In₂ScYN₄ (I4/mmm)
functional: r²SCAN
electron effective mass m*: 0.08 m_e

Al₂BiLaO₆ (Imm2)
functional: AM05
electron effective mass m*: 0.38 m_e

NdI2Br (C2/m)
functional: r2SCAN+rVV10
electron effective mass m*: 1.10 m_e

WMnLa₃O₆S₃ (P6₃/m)
functional: r²SCAN
electron effective mass m*: 32.00 m_e

4H-SiC (P63mc), +3.6% shear strain between [1-100] and [0001]
functional: HSE
electron effective mass m*: 0.34 m_e
experiment: unstrained SiC (4H, P63mc): electron mass = 0.4 m_e (per valley with 3 valleys, used for Richardson constant on (0001))

CaSrNBr (P2/m)
functional: rev-vdW-DF2
electron effective mass m*: 0.26 m_e

KTl2UBr8 (P2/m)
functional: r2SCAN+rVV10
electron effective mass m*: 48.00 m_e

CdPb₄Te₅ (I4/mmm)
functional: BLYP
remark: doubtful: the gap is so narrow that the bands may be inverted
electron effective mass m*: 0.16 m_e